First-principles data

LiMnO2 in I4_1/a, no. 88 by r²SCAN -> total spin moment 0.00 μB per formula unit
NaSr3Pb3Cl13 in R3, no. 146 by r²SCAN -> total spin moment 0.00 μB per formula unit
ScBiRu2O6 in R3, no. 146 by r²SCAN+rVV10 (remark: another spin order may be lower) -> total spin moment 2.0 μB per formula unit
FeNi5 in P-62m, no. 189 by LDA (remark: another spin order may be lower) -> total spin moment 5.65 μB per formula unit
Rb2HgCrF6 in Fm-3m, no. 225 by PBE (remark: another spin order may be lower) -> total spin moment 2.42 μB per formula unit
jamesonite Pb4FeSb6S14 by AM05 -> total spin moment 0.00 μB per formula unit
Ti6Fe2Co3Ir in I4mm, no. 107 by PBEsol (remark: another spin order may be lower) -> total spin moment 3.13 μB per formula unit
Mn4Al2B4O12Te in I-42m, no. 121 by r²SCAN+U -> total spin moment 0.00 μB per formula unit
rutile MoO2 by LDA+U -> total spin moment 1.42 μB per formula unit
CdIn2S4 in I-4, no. 82 by r²SCAN -> total spin moment 0.00 μB per formula unit
Rh5B2 in C2/c, no. 15 by r²SCAN -> total spin moment 0.00 μB per formula unit
K3SbO in P3m1 by r²SCAN+rVV10 -> total spin moment 0.00 μB per formula unit
C14 Laves phase ZrTc2 by r²SCAN -> total spin moment 0.00 μB per formula unit
SiS2 in P21/c by r²SCAN+rVV10 -> total spin moment 0.00 μB per formula unit
Ca2YC6 in I4/mmm, no. 139 by r²SCAN -> total spin moment 0.00 μB per formula unit
PbCdO3 in R3c, no. 161 by r²SCAN+rVV10 -> total spin moment 0.00 μB per formula unit